Calculated properties

At the r2SCAN level, tetragonal Pt5Ag4 (I4/mmm, No. 139) shows a mean atoms-in-molecules (AIM) charge on Pt of -0.19 e and a mean atoms-in-molecules (AIM) charge on Ag of 0.24 e. According to r2SCAN+rVV10, trigonal KTlSnBr6 (P-31c, No. 163) has a mean atoms-in-molecules (AIM) charge on K of 0.85 e, a mean atoms-in-molecules (AIM) charge on Tl of 0.73 e, a mean atoms-in-molecules (AIM) charge on Sn of 1.80 e and a mean atoms-in-molecules (AIM) charge on Br of -0.56 e. At the r2SCAN+rVV10 level, monoclinic C14H12Br2N2Pb (C2/c, No. 15) shows a mean atoms-in-molecules (AIM) charge on N of -1.33 e, a mean atoms-in-molecules (AIM) charge on H of 0.07 e, a mean atoms-in-molecules (AIM) charge on Pb of 1.25 e, a mean atoms-in-molecules (AIM) charge on C of 0.14 e and a mean atoms-in-molecules (AIM) charge on Br of -0.68 e. At the r2SCAN level, tetragonal Sc5Ni4Rh (P4/mmm, No. 123) shows a mean atoms-in-molecules (AIM) charge on Sc of 1.50 e, a mean atoms-in-molecules (AIM) charge on Ni of -1.47 e and a mean atoms-in-molecules (AIM) charge on Rh of -1.63 e. At the r2SCAN level, orthorhombic Sr3Ag4In4 (Immm, No. 71) shows a mean atoms-in-molecules (AIM) charge on Sr of 1.37 e, a mean atoms-in-molecules (AIM) charge on Ag of -0.83 e and a mean atoms-in-molecules (AIM) charge on In of -0.19 e. At the r2SCAN+rVV10 level, triclinic C14H14F6N2O6S2 (P-1, No. 2) shows a mean atoms-in-molecules (AIM) charge on C of 0.41 e, a mean atoms-in-molecules (AIM) charge on H of 0.17 e, a mean atoms-in-molecules (AIM) charge on O of -1.40 e, a mean atoms-in-molecules (AIM) charge on N of -1.36 e, a mean atoms-in-molecules (AIM) charge on S of 3.52 e and a mean atoms-in-molecules (AIM) charge on F of -0.68 e. At the r2SCAN level, hexagonal ZnSc4N3 (P63/mmc, No. 194) shows a mean atoms-in-molecules (AIM) charge on Zn of -1.18 e, a mean atoms-in-molecules (AIM) charge on Sc of 1.74 e and a mean atoms-in-molecules (AIM) charge on N of -1.92 e. At the r2SCAN+U level, rhombohedral Ca3NpO6 (R-3, No. 148) shows a mean atoms-in-molecules (AIM) charge on Ca of 1.59 e, a mean atoms-in-molecules (AIM) charge on Np of 2.78 e and a mean atoms-in-molecules (AIM) charge on O of -1.26 e. According to r2SCAN+rVV10, Rb3Mg2Cl7 (I4/mmm) has a mean atoms-in-molecules (AIM) charge on Rb of 0.87 e, a mean atoms-in-molecules (AIM) charge on Mg of 1.75 e and a mean atoms-in-molecules (AIM) charge on Cl of -0.87 e. At the r2SCAN level, orthorhombic BaSrAl4O8 (Imm2, No. 44) shows a mean atoms-in-molecules (AIM) charge on Ba of 1.65 e, a mean atoms-in-molecules (AIM) charge on Sr of 1.65 e, a mean atoms-in-molecules (AIM) charge on Al of 2.56 e and a mean atoms-in-molecules (AIM) charge on O of -1.69 e. According to r2SCAN, cubic HfNiIrGa (F-43m, No. 216) has a mean atoms-in-molecules (AIM) charge on Hf of 1.70 e, a mean atoms-in-molecules (AIM) charge on Ni of -0.32 e, a mean atoms-in-molecules (AIM) charge on Ir of -1.74 e and a mean atoms-in-molecules (AIM) charge on Ga of 0.35 e. According to r2SCAN+rVV10, rhombohedral Tl3Ce3PaS8 (R-3m, No. 166) has a mean atoms-in-molecules (AIM) charge on Tl of 0.62 e, a mean atoms-in-molecules (AIM) charge on Ce of 1.87 e, a mean atoms-in-molecules (AIM) charge on Pa of 2.23 e and a mean atoms-in-molecules (AIM) charge on S of -1.21 e. At the r2SCAN+rVV10 level, K3Ca2NpSe6 (C2/m) shows a mean atoms-in-molecules (AIM) charge on K of 0.80 e, a mean atoms-in-molecules (AIM) charge on Ca of 1.50 e, a mean atoms-in-molecules (AIM) charge on Np of 1.92 e and a mean atoms-in-molecules (AIM) charge on Se of -1.22 e. According to r2SCAN, orthorhombic Pr2Co5B2 (Cmcm, No. 63) has a mean atoms-in-molecules (AIM) charge on Pr of 1.25 e, a mean atoms-in-molecules (AIM) charge on Co of -0.30 e and a mean atoms-in-molecules (AIM) charge on B of -0.51 e. At the r2SCAN+rVV10 level, monoclinic Li2SrThSe4 (P2/m, No. 10) shows a mean atoms-in-molecules (AIM) charge on Li of 0.91 e, a mean atoms-in-molecules (AIM) charge on Sr of 1.48 e, a mean atoms-in-molecules (AIM) charge on Th of 2.23 e and a mean atoms-in-molecules (AIM) charge on Se of -1.38 e. According to r2SCAN+U, calcite-type VBO3 has a mean atoms-in-molecules (AIM) charge on V of 2.02 e, a mean atoms-in-molecules (AIM) charge on B of 2.42 e and a mean atoms-in-molecules (AIM) charge on O of -1.48 e. At the r2SCAN level, Ca2Ir3AgSn4 (P-4m2) shows a mean atoms-in-molecules (AIM) charge on Ca of 1.46 e, a mean atoms-in-molecules (AIM) charge on Ir of -1.43 e, a mean atoms-in-molecules (AIM) charge on Ag of -0.31 e and a mean atoms-in-molecules (AIM) charge on Sn of 0.42 e. At the r2SCAN level, ErMo2SbO9 (C2/c) shows a mean atoms-in-molecules (AIM) charge on Er of 2.34 e, a mean atoms-in-molecules (AIM) charge on Mo of 2.75 e, a mean atoms-in-molecules (AIM) charge on Sb of 2.02 e and a mean atoms-in-molecules (AIM) charge on O of -1.10 e. According to r2SCAN, Ba7H12At2 (P-6) has a mean atoms-in-molecules (AIM) charge on Ba of 1.44 e, a mean atoms-in-molecules (AIM) charge on H of -0.72 e and a mean atoms-in-molecules (AIM) charge on At of -0.71 e. At the r2SCAN level, CaLaNiAu (Amm2) shows a mean atoms-in-molecules (AIM) charge on Ca of 1.35 e, a mean atoms-in-molecules (AIM) charge on La of 1.28 e, a mean atoms-in-molecules (AIM) charge on Ni of -1.09 e and a mean atoms-in-molecules (AIM) charge on Au of -1.54 e. At the r2SCAN level, tetragonal Au2HfGa (I4/mmm, No. 139) shows a mean atoms-in-molecules (AIM) charge on Au of -0.97 e, a mean atoms-in-molecules (AIM) charge on Hf of 1.81 e and a mean atoms-in-molecules (AIM) charge on Ga of 0.13 e. According to r2SCAN+U, CoO2 (Pnma) has a mean atoms-in-molecules (AIM) charge on Co of 1.68 e and a mean atoms-in-molecules (AIM) charge on O of -0.84 e. At the r2SCAN level, rhombohedral V2Os3Si2 (R3m, No. 160) shows a mean atoms-in-molecules (AIM) charge on V of 1.26 e, a mean atoms-in-molecules (AIM) charge on Os of -1.24 e and a mean atoms-in-molecules (AIM) charge on Si of 0.59 e. According to r2SCAN+rVV10, triclinic C13H17NO2Se (P-1, No. 2) has a mean atoms-in-molecules (AIM) charge on C of 0.20 e, a mean atoms-in-molecules (AIM) charge on H of 0.07 e, a mean atoms-in-molecules (AIM) charge on O of -1.21 e, a mean atoms-in-molecules (AIM) charge on N of -1.29 e and a mean atoms-in-molecules (AIM) charge on Se of -0.14 e.